When MoSrO4 (No. 216) is calculated with HSE06, the calculated least direct gap is 6.11 eV.